tetragonal Rh2NbGe (space group I4/mmm) | r2SCAN | worst-axis ρ_0λ: 14.9 ×10⁻¹⁶ Ω m²